Calculated properties

Formula; Symmetry; Case; Theory; Lowest ω_opt(Γ) (< 0 if imaginary) [cm-1]
MgCu4P2; P4_2/mnm; -1.6% equibiaxial strain in (001); DFT-PBEsol; 87.38
Pt2Te; P6_3/mmc; -; DFT-PBEsol; 57.65
MgZnPb2As4; I-4; at the lattice parameters of MgZnSn2As4; DFT-PBEsol; 33.80
MnFe7; Fm-3m; -; MACE-MPA-0 (machine-learned potential); 103.0